Formula  Space group  Theory  Remark  Result
triclinic C12H10Cl2NNaO5  P-1, #2  r2SCAN+rVV10  -  second-order elastic constant C24 -0.4 GPa; second-order elastic constant C25 2.6 GPa; second-order elastic constant C26 -7.2 GPa; second-order elastic constant C34 0.2 GPa; second-order elastic constant C35 6.0 GPa; second-order elastic constant C36 -3.0 GPa
orthorhombic CaTi2O10P2  Fdd2, #43  r²SCAN  -  second-order elastic constant C11 167 GPa; second-order elastic constant C12 64.9 GPa; second-order elastic constant C13 96.4 GPa; second-order elastic constant C22 198 GPa; second-order elastic constant C23 86.8 GPa; second-order elastic constant C33 253 GPa
orthorhombic barium gold phosphide (BaAuP)  Cmcm, #63  r2SCAN+rVV10  -  second-order elastic constant C44 33.7 GPa; second-order elastic constant C55 16.4 GPa; second-order elastic constant C66 10.6 GPa
B27 hafnium monoboride  -  r²SCAN  -  second-order elastic constant C44 188 GPa; second-order elastic constant C55 166 GPa; second-order elastic constant C66 209 GPa
monoclinic intermetallic Ca2Pt2InSn3  Cm, #8  r²SCAN  -  second-order elastic constant C46 0.1 GPa
monoclinic niobium(IV) oxide  C2, #5  r²SCAN  -  second-order elastic constant C44 48.7 GPa; second-order elastic constant C55 83.4 GPa; second-order elastic constant C66 54.5 GPa; second-order elastic constant C15 12.6 GPa; second-order elastic constant C25 -23.2 GPa; second-order elastic constant C35 31.9 GPa
orthorhombic europium rhodium boride (Eu3Rh8B6)  Fmmm, #69  r²SCAN  -  second-order elastic constant C44 88.8 GPa; second-order elastic constant C55 93.1 GPa; second-order elastic constant C66 89.7 GPa
Tl2Ag2PuSe4  C2/m  r2SCAN+rVV10  -  second-order elastic constant C11 70.2 GPa; second-order elastic constant C12 29.2 GPa; second-order elastic constant C13 30.8 GPa; second-order elastic constant C22 71.7 GPa; second-order elastic constant C23 31.9 GPa; second-order elastic constant C33 54.4 GPa
monoclinic SrB2Se4  Cc, #9  r²SCAN  -  second-order elastic constant C46 -1.6 GPa
monoclinic SrSiS3  C2/m, #12  r²SCAN  -  second-order elastic constant C11 49.3 GPa; second-order elastic constant C12 22.6 GPa; second-order elastic constant C13 29.9 GPa; second-order elastic constant C22 93.1 GPa; second-order elastic constant C23 28.7 GPa; second-order elastic constant C33 55.3 GPa
tetragonal intermetallic MgInSn  I4mm, #107  r²SCAN  elastically unstable  second-order elastic constant C11 61.2 GPa; second-order elastic constant C12 39.4 GPa; second-order elastic constant C13 40.2 GPa; second-order elastic constant C33 50.0 GPa; second-order elastic constant C44 -25.5 GPa; second-order elastic constant C66 5.0 GPa
triclinic CuNi2Ti3P6O24  P1, #1  r2SCAN+U  -  second-order elastic constant C44 56.4 GPa; second-order elastic constant C55 57.4 GPa; second-order elastic constant C66 61.7 GPa; second-order elastic constant C14 5.1 GPa; second-order elastic constant C15 -11.0 GPa; second-order elastic constant C16 -1.9 GPa